Formula	Space group	Functional	Unit cell volume [Å³]	Number of atoms in the cell
As2O3	Fmm2	r²SCAN+D4	376.2	20